DFT results

According to PET-OMat-S (machine-learned potential), Cd2SSe (R-3m, #166) has a conventional cell volume (hexagonal axes) of 267.2 Å³, a number of formula units Z of 3 and a volume per atom of 22.27 Å³. According to PBEsol, Al3CoNiPt (P4mm, #99) has a unit cell volume of 74.55 Å³, a number of atoms in the cell of 6 and a volume per atom of 12.43 Å³. At the HSE06+D3(BJ) level, Y3BiSe4F4 (P3m1) shows a cell volume V (Z = 1) of 222.1 Å³ and a volume per atom of 18.51 Å³. According to LDA, Ca2Te3Zn (P-3m1, #164) has a volume of the unit cell (Z = 1) of 163.7 Å³.